Computed values

intermetallic Ba<sub>2</sub>Ru (#225) by DFT (PBE) -> unit-cell volume (Z = 4) 419.5 Å³, volume per atom 34.96 Å³
C1 N3 Zr6 (#146) by DFT (r2SCAN) -> unit cell volume (hexagonal axes) 441.3 Å³, number of formula units Z 3
Al1 F1 Na1 O4 V1 (#15) by DFT (r2SCAN) -> unit-cell volume 367.0 Å³, number of atoms in the cell 32
cubic strontium titanate by AFQMC -> cell volume V 59.23 Å³, number of formula units Z 1, volume per atom 11.85 Å³
cerium rhodium silicide CeRh<sub>2</sub>Si (#63) by DFT (PBE) -> cell volume V (16 atoms) 293.6 Å³
tantalum hafnium oxide TaHf<sub>5</sub>O<sub>12</sub> (#12) by DFT (PBEsol) -> conventional cell volume (Z = 2) 440.9 Å³
intermetallic MnCoIn (#107) by DFT (r2SCAN) -> conventional cell volume (Z = 2) 90.95 Å³
sodium barium tungsten oxide Na<sub>6</sub>Ba<sub>10</sub>W<sub>5</sub>O<sub>28</sub> (#82) by hybrid DFT (HSE06) -> cell volume 1494 Å³, number of atoms in the cell 98
C2 Hg1 N2 Pd1 (#139) by DFT-LDA -> cell volume V 182.4 Å³, number of formula units Z 2, volume per atom 15.20 Å³
yttrium iridium tin germanide Y<sub>2</sub>Ir<sub>4</sub>SnGe<sub>3</sub> (#115) by DFT (r2SCAN) -> cell volume V 184.4 Å³, number of atoms in the cell 10
ST12 germanium by vdW-DF-cx -> unit cell volume (12 atoms) 257.2 Å³
Se1 Si2 Te5 Tl4 (#2) by r²SCAN+rVV10 -> volume of the conventional unit cell 754.3 Å³, number of formula units Z 2
W5Si3-type Cr<sub>5</sub>Si<sub>3</sub> by r²SCAN0 -> unit cell volume (Z = 4) 479.7 Å³
C2 Ge1 Si3 (#8) by PET-MAD-S 1.6 (machine-learned potential) -> unit cell volume 316.3 Å³, number of formula units Z 4
La2MnFe3As4 (P-4m2) by SevenNet-0 (machine-learned potential) (remark: not the ground state) -> volume of the conventional unit cell 175.1 Å³, number of formula units Z 1, volume per atom 17.51 Å³
β-GaAlO<sub>3</sub> by MACE-MPA-0 (machine-learned potential) -> unit cell volume 203.1 Å³, number of atoms in the cell 20